First-principles data

| compound | symmetry | theory | result |
|---|---|---|---|
| tetragonal Br1 Cs2 I5 Mn1 Sr1 | I4mm, tetragonal | r2SCAN+rVV10 | unit cell volume 855.5 Å³; number of atoms in the cell 20 |
| rhombohedral Bi2 Cu2 Se5 | R-3m, rhombohedral | r2SCAN+rVV10 | unit cell volume (hexagonal axes, Z = 6) 1340 Å³; volume per atom 24.81 Å³ |
| cubic Al1 Cs2 F6 Tl1 | Fm-3m, cubic | r²SCAN | unit cell volume (40 atoms) 739.6 Å³ |
| orthorhombic Br1 In1 O1 | Pmmn, orthorhombic | HSE06+D3(BJ) | unit cell volume (6 atoms) 124.2 Å³; volume per atom 20.70 Å³ |
| BaB2SnO6 | R-3 | r²SCAN | unit cell volume (hexagonal axes) 387.5 Å³; number of formula units Z 3 |
| Fe4Al3Ge | Pmmm | r²SCAN | unit cell volume 102.3 Å³; number of atoms in the cell 8 |
| tetragonal Hg1 Na2 Se2 | I4/mmm, tetragonal | PET-OMat-S (machine-learned potential) | unit cell volume 306.2 Å³; number of formula units Z 2; volume per atom 30.62 Å³ |
| rhombohedral C1 Hf1 N1 Zr1 | R3m, rhombohedral | r²SCAN | unit cell volume (hexagonal axes, 12 atoms) 147.8 Å³ |